Calculations on amorphous Si68Ca26Mg6 oxide with r2SCAN+rVV10 (remark: a learned potential made the glass) yield a specific heat capacity in the harmonic approximation at 100 K of 0.285 J/g·K, a specific heat capacity in the harmonic approximation at 150 K of 0.438 J/g·K, a specific heat capacity in the harmonic approximation at 200 K of 0.561 J/g·K, a specific heat capacity in the harmonic approximation at 250 K of 0.659 J/g·K, a specific heat capacity in the harmonic approximation at 300 K of 0.740 J/g·K and a specific heat capacity in the harmonic approximation at 400 K of 0.860 J/g·K.
Calculations on Ti0.51Nb0.35Ta0.14O2.245 glass with r2SCAN+rVV10 (remark: a learned potential made the glass) yield a specific heat capacity in the harmonic approximation at 500 K of 0.602 J/g·K and a specific heat capacity in the harmonic approximation at 600 K of 0.625 J/g·K.
Calculations on Hf0.37Al0.33Sc0.3O1.685 glass with r2SCAN+rVV10 (remark: a learned potential made the glass) yield a specific heat capacity in the harmonic approximation at 500 K of 0.508 J/g·K and a specific heat capacity in the harmonic approximation at 600 K of 0.528 J/g·K.
Calculations on Ga20Ge44Se36 glass with r2SCAN+rVV10 (remark: a learned potential made the glass) yield a specific heat capacity in the harmonic approximation at 500 K of 0.329 J/g·K and a specific heat capacity in the harmonic approximation at 600 K of 0.331 J/g·K.
With r2SCAN+rVV10, we obtain for Si0.89Al0.11OxNy glass (N/(N+O) = 0.65) (remark: a learned potential made the glass) a specific heat capacity in the harmonic approximation at 500 K of 0.963 J/g·K and a specific heat capacity in the harmonic approximation at 600 K of 1.03 J/g·K.
With r2SCAN+rVV10, we obtain for Si0.68B0.32O1.84 glass (remark: a learned potential made the glass) a specific heat capacity in the harmonic approximation at 500 K of 1.03 J/g·K and a specific heat capacity in the harmonic approximation at 600 K of 1.11 J/g·K.
Calculations on Ti0.5Zr0.32La0.18O1.91 glass with r2SCAN+rVV10 (remark: a learned potential made the glass) yield a specific heat capacity in the harmonic approximation at 500 K of 0.595 J/g·K and a specific heat capacity in the harmonic approximation at 600 K of 0.616 J/g·K.
With r2SCAN+rVV10, we obtain for Si0.62Al0.38OxNy glass (N/(N+O) = 0.15) (remark: a learned potential made the glass; the cells have voids) a specific heat capacity in the harmonic approximation at 500 K of 0.984 J/g·K and a specific heat capacity in the harmonic approximation at 600 K of 1.05 J/g·K.
With r2SCAN+rVV10, we obtain for Ge25Se48Te27 glass (remark: a learned potential made the glass) a specific heat capacity in the harmonic approximation at 500 K of 0.270 J/g·K and a specific heat capacity in the harmonic approximation at 600 K of 0.272 J/g·K.
Calculations on amorphous Ga37In32Sn31 oxide with r2SCAN+rVV10 (remark: a learned potential made the glass) yield a specific heat capacity in the harmonic approximation at 500 K of 0.471 J/g·K and a specific heat capacity in the harmonic approximation at 600 K of 0.486 J/g·K.
With r2SCAN+rVV10, we obtain for amorphous Si53Ca47 oxynitride with 37% N (remark: a learned potential made the glass) a specific heat capacity in the harmonic approximation at 100 K of 0.267 J/g·K, a specific heat capacity in the harmonic approximation at 150 K of 0.419 J/g·K, a specific heat capacity in the harmonic approximation at 200 K of 0.540 J/g·K, a specific heat capacity in the harmonic approximation at 250 K of 0.636 J/g·K, a specific heat capacity in the harmonic approximation at 300 K of 0.713 J/g·K and a specific heat capacity in the harmonic approximation at 400 K of 0.822 J/g·K.
Calculations on Ta0.31Ge0.3Si0.24Nb0.15O2.23 glass with r2SCAN+rVV10 (remark: a learned potential made the glass; the cells have voids) yield a specific heat capacity in the harmonic approximation at 100 K of 0.174 J/g·K, a specific heat capacity in the harmonic approximation at 150 K of 0.256 J/g·K, a specific heat capacity in the harmonic approximation at 200 K of 0.322 J/g·K, a specific heat capacity in the harmonic approximation at 250 K of 0.374 J/g·K, a specific heat capacity in the harmonic approximation at 300 K of 0.415 J/g·K and a specific heat capacity in the harmonic approximation at 400 K of 0.472 J/g·K.
Calculations on B0.65Na0.35O1.15 glass with r2SCAN+rVV10 (remark: a learned potential made the glass) yield a specific heat capacity in the harmonic approximation at 100 K of 0.412 J/g·K, a specific heat capacity in the harmonic approximation at 150 K of 0.583 J/g·K, a specific heat capacity in the harmonic approximation at 200 K of 0.722 J/g·K, a specific heat capacity in the harmonic approximation at 250 K of 0.839 J/g·K, a specific heat capacity in the harmonic approximation at 300 K of 0.940 J/g·K and a specific heat capacity in the harmonic approximation at 400 K of 1.10 J/g·K.
With r2SCAN+rVV10, we obtain for Si0.51C0.21N0.15H0.13 glass (2.253 g/cc) (remark: a learned potential made the glass) a specific heat capacity in the harmonic approximation at 500 K of 1.02 J/g·K and a specific heat capacity in the harmonic approximation at 600 K of 1.09 J/g·K.
With r2SCAN+rVV10, we obtain for Zn0.35In0.26Si0.26Hf0.13O1.52 glass (remark: a learned potential made the glass) a specific heat capacity in the harmonic approximation at 100 K of 0.188 J/g·K, a specific heat capacity in the harmonic approximation at 150 K of 0.273 J/g·K, a specific heat capacity in the harmonic approximation at 200 K of 0.338 J/g·K, a specific heat capacity in the harmonic approximation at 250 K of 0.388 J/g·K, a specific heat capacity in the harmonic approximation at 300 K of 0.426 J/g·K and a specific heat capacity in the harmonic approximation at 400 K of 0.478 J/g·K.
Calculations on non-crystalline Mo6Ni22Zr72 with r²SCAN (remark: a learned potential made the glass) yield a specific heat capacity in the harmonic approximation at 100 K of 0.214 J/g·K, a specific heat capacity in the harmonic approximation at 150 K of 0.254 J/g·K, a specific heat capacity in the harmonic approximation at 200 K of 0.271 J/g·K, a specific heat capacity in the harmonic approximation at 250 K of 0.279 J/g·K, a specific heat capacity in the harmonic approximation at 300 K of 0.284 J/g·K and a specific heat capacity in the harmonic approximation at 400 K of 0.289 J/g·K.
With r2SCAN+rVV10, we obtain for Bi0.53Pb0.28Al0.19O1.36 glass (remark: a learned potential made the glass) a specific heat capacity in the harmonic approximation at 100 K of 0.136 J/g·K, a specific heat capacity in the harmonic approximation at 150 K of 0.178 J/g·K, a specific heat capacity in the harmonic approximation at 200 K of 0.209 J/g·K, a specific heat capacity in the harmonic approximation at 250 K of 0.231 J/g·K, a specific heat capacity in the harmonic approximation at 300 K of 0.246 J/g·K and a specific heat capacity in the harmonic approximation at 400 K of 0.266 J/g·K.
Calculations on Ta0.62Si0.38O2.31 glass with r2SCAN+rVV10 (remark: a learned potential made the glass) yield a specific heat capacity in the harmonic approximation at 100 K of 0.146 J/g·K, a specific heat capacity in the harmonic approximation at 150 K of 0.217 J/g·K, a specific heat capacity in the harmonic approximation at 200 K of 0.274 J/g·K, a specific heat capacity in the harmonic approximation at 250 K of 0.318 J/g·K, a specific heat capacity in the harmonic approximation at 300 K of 0.354 J/g·K and a specific heat capacity in the harmonic approximation at 400 K of 0.404 J/g·K.
With r2SCAN+rVV10, we obtain for Hf0.66Si0.34O2 glass (remark: a learned potential made the glass) a specific heat capacity in the harmonic approximation at 100 K of 0.135 J/g·K, a specific heat capacity in the harmonic approximation at 150 K of 0.201 J/g·K, a specific heat capacity in the harmonic approximation at 200 K of 0.254 J/g·K, a specific heat capacity in the harmonic approximation at 250 K of 0.296 J/g·K, a specific heat capacity in the harmonic approximation at 300 K of 0.329 J/g·K and a specific heat capacity in the harmonic approximation at 400 K of 0.374 J/g·K.
With r2SCAN+rVV10, we obtain for amorphous Hf64Lu36 oxide (remark: a learned potential made the glass) a specific heat capacity in the harmonic approximation at 100 K of 0.117 J/g·K, a specific heat capacity in the harmonic approximation at 150 K of 0.170 J/g·K, a specific heat capacity in the harmonic approximation at 200 K of 0.212 J/g·K, a specific heat capacity in the harmonic approximation at 250 K of 0.242 J/g·K, a specific heat capacity in the harmonic approximation at 300 K of 0.264 J/g·K and a specific heat capacity in the harmonic approximation at 400 K of 0.292 J/g·K.
With r2SCAN+rVV10, we obtain for amorphous Hf44Zr32Al16Ta8 oxide (remark: a learned potential made the glass) a specific heat capacity in the harmonic approximation at 100 K of 0.134 J/g·K, a specific heat capacity in the harmonic approximation at 150 K of 0.207 J/g·K, a specific heat capacity in the harmonic approximation at 200 K of 0.267 J/g·K, a specific heat capacity in the harmonic approximation at 250 K of 0.312 J/g·K, a specific heat capacity in the harmonic approximation at 300 K of 0.345 J/g·K and a specific heat capacity in the harmonic approximation at 400 K of 0.388 J/g·K.